DFT results

Si31C33 [P-43m] was studied in HSEsol, where its conventional cell volume (Z = 1) equals 641.3 Å³ and its volume per atom equals 10.02 Å³.

tetragonal TiCaO3 perovskite was studied in SCAN, where its conventional cell volume (Z = 4) equals 223.8 Å³.

Within HSE06 hybrid DFT, La3NS3 [Pnma] is found to have a conventional cell volume (28 atoms) of 678.2 Å³ and a volume per atom of 24.22 Å³.

SnSc2S4 [C2/m] was studied in HSE06 hybrid DFT, where its conventional cell volume (14 atoms) equals 329.8 Å³.

K6HCl3 [R3m] was studied in r²SCAN+rVV10, where its conventional cell volume (hexagonal axes) equals 1096 Å³, its number of formula units Z equals 3 and its volume per atom equals 36.53 Å³.

Within r2SCAN meta-GGA, AlGa2NAs2 [I-4m2] is found to have a conventional cell volume of 222.4 Å³ and a number of formula units Z of 2.

Within PET-OMAD-S (machine-learned potential), Zr2Ta2CN [P3m1] is found to have a conventional cell volume (Z = 1) of 88.02 Å³.

ZnCdSeTe [P3m1] was studied in RPBE, where its conventional cell volume equals 123.2 Å³, its number of atoms in the cell equals 4 and its volume per atom equals 30.79 Å³.

MgI3SCN [Pmn2_1] was studied in r²SCAN+rVV10, where its conventional cell volume (14 atoms) equals 423.8 Å³ and its volume per atom equals 30.27 Å³.

Within MACE-MPA-0 (machine-learned potential), V4N [Pm-3m] is found to have a conventional cell volume of 61.45 Å³ and a number of atoms in the cell of 5.

Within r2SCAN meta-GGA, Ti2Zr3CSb3 [P6_3/mcm] is found to have a conventional cell volume (Z = 2) of 333.2 Å³ and a volume per atom of 18.51 Å³.

Within r2SCAN meta-GGA, Zr6As2S [C2/m] is found to have a conventional cell volume of 361.4 Å³ and a number of atoms in the cell of 18.

AuCd6 [R-3] was studied in HSE06 hybrid DFT, where its conventional cell volume (hexagonal axes, Z = 3) equals 445.9 Å³.

WCaSr2O6 [Pmmn] was studied in r²SCANh, where its conventional cell volume (Z = 2) equals 283.2 Å³.

RuIr [P4/mmm] was studied in revPBE, where its conventional cell volume equals 28.42 Å³ and its number of formula units Z equals 1.

In2CdGeN4 [I-42m] was studied in r²SCAN+rVV10, where its conventional cell volume equals 227.0 Å³ and its number of formula units Z equals 2.